DFT results

| compound | theory | remark | result |
|---|---|---|---|
| Mo(110) on TaSi2(11−21) (C40 structure) | r2SCAN+rVV10 | this method failed its lab check | work of separation 4.52 J/m²; work of adhesion (at most twice the metal's surface energy) 4.52 J/m²; contact angle 70 degrees |
| tetragonal ZnSnAs2(101)/tetragonal AgGaSe2(101) junction | r2SCAN+rVV10 | - | work of separation 0.94 J/m²; shortest distance across 2.43 Å |
| β-TeO3(01-12)/orthorhombic Y3GaO6(110) junction | r2SCAN+rVV10 | - | work of separation 2.06 J/m²; shortest distance across 1.86 Å; interface dipole 2.99 eV |
| Fm-3m PbTe(110) on Fd-3m MgAl2O4(110) | r2SCAN+rVV10 | - | work of separation 0.63 J/m²; shortest distance across 2.30 Å; interface dipole 0.08 eV |
| bcc Ta(110)/cubic Si(110) junction | r2SCAN+rVV10 | this method failed a lab check: work of separation | work of separation 4.02 J/m² |
| F-43m BN(110) on F-43m YNiBi(110) | r2SCAN+rVV10 | - | work of separation 1.39 J/m²; shortest distance across 2.03 Å; interface dipole 1.33 eV |
| Fm-3m CaTe(100) on Fd-3m Y2Ti2O7(100) | r2SCAN+rVV10 | - | work of separation 0.717 J/m²; shortest distance across 2.11 Å; interface dipole -0.559 eV |
| tetragonal SrO2(001)/tetragonal AgTaF6(001) junction | r2SCAN+rVV10 | - | work of separation 0.60 J/m²; shortest distance across 2.37 Å; interface dipole -0.41 eV |
| Fm-3m Cu(100) on R-3c NdAlO3(11-20) | r2SCAN+rVV10 | this method failed a lab check: work of separation | work of separation 1.21 J/m² |
| monoclinic AlNbO4(110)/cubic GaSb(110) junction | r2SCAN+rVV10 | - | work of separation 0.66 J/m²; shortest distance across 1.95 Å; interface dipole -0.13 eV |
| Nb(110)/Y2O3(110) | r2SCAN+rVV10 | this method failed a lab check: a work of adhesion's change between two substrates | work of separation 1.59 J/m²; work of adhesion (at most twice the metal's surface energy) 1.59 J/m²; contact angle 111 degrees |
| tetragonal LaOBr(001)/cubic Ge(100) junction, fit 4 | r2SCAN+rVV10 | - | work of separation 0.291 J/m²; shortest distance across 2.86 Å; interface dipole -0.245 eV |